Simulation summary

interface between Cr and AlAs(001) by r2SCAN with HSE06 band edges (remark: this method failed a lab check: a barrier's change between two contacts on one III–V crystal; this method failed a lab check: a barrier's change between two nitrides or other such compounds on Si or Ge) -> Schottky barrier Φn 0.80 eV, Schottky barrier Φp 1.19 eV
film of AgMg(110) on MgO(001) (rock salt type) by r2SCAN+rVV10 with HSE06 band edges -> Schottky barrier Φn 3.03 eV
orthorhombic Cu₂GeTe₃(101)/rhombohedral InSe(0001) by r2SCAN+rVV10 with HSE06 band edges (remark: this method failed a lab check: a barrier's change between two metals on one substrate) -> Schottky barrier Φn -0.29 eV, Schottky barrier Φp 1.41 eV
cubic AuZn(110)/cubic Dy₂O₃(110) by r2SCAN+rVV10 with HSE06 band edges (remark: this method failed a lab check: a barrier's change between two metals on one substrate; 4f levels left out) -> Schottky barrier Φn 1.90 eV, Schottky barrier Φp 3.59 eV
Cu(111) on Ti-ended PbTiO3(100) (tetragonal perovskite structure) by r2SCAN+rVV10 with HSE06 band edges -> Schottky barrier Φn 0.769 eV
cubic YSe(100)/tetragonal PbTiO₃(100) by r2SCAN+rVV10 with HSE06 band edges (remark: this method failed a lab check: a barrier's change between two metals on one substrate) -> Schottky barrier Φn 0.03 eV, Schottky barrier Φp 2.83 eV
interface between YB₁₂ and AlN(0001̄) by r2SCAN with HSE06 band edges (remark: this method failed its lab check) -> Schottky barrier Φn 1.31 eV, Schottky barrier Φp 4.29 eV
interface between Mo₅Si₃ and Si(111) by r2SCAN with HSE06 band edges -> Schottky barrier Φn 0.533 eV, Schottky barrier Φp 0.586 eV
interface between W and α-Ga₂O₃(0001) by r2SCAN with HSE06 band edges (remark: this method failed its lab check) -> Schottky barrier Φn 0.40 eV, Schottky barrier Φp 4.22 eV; vs lab value: W on Ga2O3 (β): Schottky barrier for electrons = 1.05 eV (unintentionally doped, e-beam evaporated contact, ideality factor 2.68, I-V)
Al₀.₉Ge₀.₁O₁.₅₅ on top of GaN by r2SCAN with hybrid band edges (remark: a learned potential made the glass; this method failed a lab check: barrier for electrons) -> ΔEc (Al₀.₉Ge₀.₁O₁.₅₅ relative to GaN) 2.622 eV
interface between VP₄ and InAlAs₂(001) by r2SCAN with HSE06 band edges (remark: this method failed its lab check) -> Schottky barrier Φn 0.62 eV, Schottky barrier Φp 0.74 eV
cubic CoAl(111)/rhombohedral YOF(0001) by r2SCAN+rVV10 with HSE06 band edges (remark: this method failed a lab check: a barrier's change between two metals on one substrate) -> Schottky barrier Φn 2.03 eV, Schottky barrier Φp 4.63 eV